Calculated properties

Calculations on LiY3Rh2 (P-3m1) with DFT (r2SCAN) yield a colour parameter L* of 74, a color coordinate a* of 4, a CIELAB b* of 10 and a CIELAB chroma of 11. Calculations on Ir5Pt (P4/mmm) with DFT (r2SCAN) yield a colour parameter L* of 89, a color coordinate a* of 0.00, a CIELAB b* of 0.00 and a CIELAB chroma of 1.